Calculations on the (1 0 0) face of sodium aluminum titanium oxide (NaAl₅Ti₂O₁₂) [#55] (top layer O, then Ti, Al and 2 O) with DFT-r2SCAN yield a filled surface states above valence top of 1.11 eV, an empty surface states below conduction bottom of 0.11 eV and a tensile surface stress averaged over directions of -2.1 N/m.

Calculations on SrCuSF (1 0 2) [#129] (top layer CuF, then SrS) with DFT-r2SCAN yield a filled surface states above valence top of 0.30 eV, an empty surface states below conduction bottom of 0.14 eV and a tensile surface stress averaged over directions of 1.0 N/m.